DFT results

We ran r2SCAN+rVV10 on LaBiOSe2 in R-3m and found that its volume of the unit cell (hexagonal axes) is 746.1 Å³, its number of atoms in the cell is 30 and its volume per atom is 24.87 Å³. We ran r2SCAN+rVV10 on Ca2PbCl6 in C2/m and found that its unit cell volume is 484.0 Å³ and its number of formula units Z is 2. When Cu3AsSe4 in P-43m is calculated with DFT-PBEsol, the volume of the unit cell is 168.6 Å³ and the number of atoms in the cell is 8. When K3BaNb4O12 in Im-3m is calculated with DFT-r2SCAN, the unit cell volume (Z = 2) is 521.2 Å³ and the volume per atom is 13.03 Å³. We ran BEEF-vdW on Ca2Zn2SeS3 in C2 and found that its volume of the conventional unit cell is 390.8 Å³ and its number of formula units Z is 2. When Rh6PbGe4 in P-6m2 is calculated with DFT-r2SCAN, the unit cell volume (Z = 1) is 171.2 Å³. We ran SOGGA on WGaBr6 in F-43m and found that its unit-cell volume is 978.9 Å³ and its number of atoms in the cell is 32. We ran DFT-r2SCAN on CsRbGeBr4 in I4mm and found that its unit cell volume is 531.6 Å³ and its number of atoms in the cell is 14.